[PET-MAD, harmonic, on a structure that the potential relaxed and DFT didn't] B2Mg3N4 (No. 68): frequency of the softest zone-centre optic mode with a machine-learning interatomic potential (negative when imaginary) = 78 1/cm, ML-potential frequency of the top Gamma-point phonon excluding the LO shift = 1727 1/cm, MLIP-predicted frequency of the softest cell-doubling mode (negative for an unstable mode) = 38 1/cm, imaginary soft-mode frequency from an ML potential (most negative value, 0 if none) = 0 1/cm, upper limit of the phonon spectrum predicted by an ML potential = 1852 1/cm, first moment of the normalised phonon DOS from a machine-learned potential = 524 1/cm
[PET-MAD, harmonic, on a structure that the potential relaxed and DFT didn't] CaGaSb2 (No. 26): frequency of the softest zone-centre optic mode with a machine-learning interatomic potential (negative when imaginary) = 17 1/cm, ML-potential frequency of the top Gamma-point phonon excluding the LO shift = 234 1/cm, MLIP-predicted frequency of the softest cell-doubling mode (negative for an unstable mode) = 9 1/cm, imaginary soft-mode frequency from an ML potential (most negative value, 0 if none) = 0 1/cm, upper limit of the phonon spectrum predicted by an ML potential = 234 1/cm, first moment of the normalised phonon DOS from a machine-learned potential = 129 1/cm